formula & space group & functional & result \\
\hline
CoAuGe$_2$ & R$\bar{3}$m, No. 166 & r2SCAN meta-GGA & average net Bader charge per Co atom -0.10 e; average net Bader charge per Au atom -0.21 e; average net Bader charge per Ge atom 0.15 e \\
CuGaGeTe$_4$ & I$\bar{4}$, No. 82 & r2SCAN+rVV10 shifted to the HSE06 gap & long-wavelength refractive index 3.44; optical permittivity ε$_{opt}$ 11.8; refractive index at a wavelength of 589 nm 3.85; zero-frequency electronic birefringence Δn(0) 0.045; optical anisotropy Δn (589 nm) 0.261; threshold energy for direct absorption of 1 per micrometer 1.32 eV \\